Simulation summary

optB86b-vdW gives GdTe3 (Cmcm) an E_exf per unit area of 25.6 meV/Å². r²SCAN+rVV10 predicts that TaSe (tantalum selenide) (R-3m) has an E_exf per unit area of 24.2 meV/Å² and an exfoliation energy without dispersion correction of 4.07 meV/Å².